With PBEsol+DMFT, we obtain for HfMoVS₆ in P312 a Sommerfeld coefficient γ of 32.373 mJ/(mol K²).